First-principles data

Task: estimate the r2SCAN+rVV10 result for the rubidium cerium plutonium sulfide Rb3CePu2S6 (space group C2/m).
Answer: d_NN(Pu–S) 2.82 Å, d_NN(Ce–S) 2.87 Å and d_NN(Rb–S) 3.31 Å